## SnIrZr [P-62m, No. 189], (11-21) face
PET-MAD (on structures that it relaxed, not DFT) results
N2 dissociation barrier starting from the gas-phase molecule, with energies and relaxed structures from a machine-learned interatomic potential: 0.30 eV
N2 dissociation barrier from the adsorbed state, with energies and relaxed structures from a machine-learned interatomic potential: 1.29 eV

## Y3PdAg2In3 [P-62m], (11-21) surface
PET-MAD, on structures that it relaxed and DFT didn't results
remark: on the YAg side of (11−21), with the saddle 0.17 eV below the gas
N2 dissociation barrier starting from the gas-phase molecule, with energies and relaxed structures from a machine-learned interatomic potential: 0.00 eV